DFT results

At the r²SCAN level, Ca₄O₁₁Ti₄ (#1) shows a net moment of 0.10 μB/atom.

At the r²SCAN+U level, FeO₂₄P₆Sb₃ (#146) shows a net moment of 0.15 μB/atom.

According to r²SCAN, C₂La₆NO₂ (#12) has a net moment of 0.10 μB/atom.

According to HSE, Ga₃GdO₆ (#146) has a net moment of 0.70 μB/atom.

According to r²SCAN, MnMoP₂ (#194) has a net moment of 0.61 μB/atom.

According to GGA-PBEsol, Ti3IrCo2 (P4/mmm) has a net moment of 0.24 μB/atom.

At the r²SCAN level, Mg₂S₈Sc₃Ti (#166) shows a net moment of 0.07 μB/atom.

At the r²SCAN+U level, LuNdO₇Ti₂ (#46) (remark: 4f moments left out) shows a net moment of 0.00 μB/atom.

According to r²SCAN, FeSiV₆ (#200) has a net moment of 0.00 μB/atom.

According to r²SCAN+rVV10, Ag2MgSiTe4 (I-42m) has a net moment of 0.00 μB/atom.

At the r²SCAN level, ErWB4 (P6/mmm) (remark: 4f moments left out) shows a net moment of 0.00 μB/atom.

At the r²SCAN level, In₂Ti₃V (#164) shows a net moment of 0.14 μB/atom.

At the r²SCAN level, PbW₃ (#11) shows a net moment of 0.00 μB/atom.

At the r²SCAN level, gadolinium orthoaluminate perovskite (#62) shows a net moment of 0.00 μB/atom.

At the GGA-PBEsol level, Al₂MnO₆Pb (#146) (remark: not the ground state) shows a net moment of 0.30 μB/atom.

At the r²SCAN+rVV10 level, BaNb3Te3 (P21/m) shows a net moment of 0.00 μB/atom.